Simulation summary

At the r2SCAN+rVV10 level, SrHg (110) with a LaMg (110) overlayer shows a work of separation of 1.69 J/m², a shortest distance across of 3.26 Å and a contact potential of 0.386 eV.